First-principles data

r2SCAN with spin–orbit coupling predicts that orthorhombic Ti-Mn-Ru compound Ti$_{4}$Mn$_{3}$Ru (space group Pmmm) has an orbital moment per Ru atom (M ∥ a) of 0.009 μ_B.

r2SCAN with spin–orbit coupling predicts that orthorhombic Hf-Mn-Ru compound Hf$_{4}$MnRu$_{3}$ (space group Pmmm) has a Mn orbital moment for magnetization along the b axis of -0.002 μ_B.

r2SCAN with spin–orbit coupling predicts that NiAs-type TiSe (space group P63/mmc) has a Ti orbital magnetic moment (spin quantization axis along c) of -0.022 μ_B.

r2SCAN with spin–orbit coupling predicts that orthorhombic W-Cr-Co-Ir compound WCrCoIr (space group Pmmm) has a W orbital magnetic moment (spin quantization axis along c) of -0.030 μ_B, a Cr orbital magnetic moment (spin quantization axis along c) of 0.016 μ_B, an Ir orbital magnetic moment (spin quantization axis along c) of -0.009 μ_B and a Cr orbital moment for magnetization along the b axis of -0.011 μ_B.

r2SCAN with spin–orbit coupling gives KZnCrF6 (space group P-31c) a Cr orbital magnetic moment (spin quantization axis along c) of -0.026 μ_B and a m$_{orb}$(Cr) for M ∥ [1 −1 0] of -0.026 μ_B.

r2SCAN with spin–orbit coupling gives tetragonal Hf-Co-Zn compound Hf$_{4}$CoZn$_{3}$ (space group P4/mmm) a Co orbital magnetic moment (spin quantization axis along c) of 0.076 μ_B and an orbital moment per Co atom (M ∥ a) of 0.071 μ_B.

r2SCAN with spin–orbit coupling gives cubic EuCsCl$_{3}$ an orbital moment per Eu atom (M ∥ a) of -0.011 μ_B.

r2SCAN with spin–orbit coupling predicts that tetragonal Fe-Pt-Au compound Fe$_{5}$Pt$_{4}$Au (space group P4/mmm) has an Au orbital magnetic moment (spin quantization axis along c) of 0.027 μ_B and an orbital moment per Au atom (M ∥ a) of 0.043 μ_B.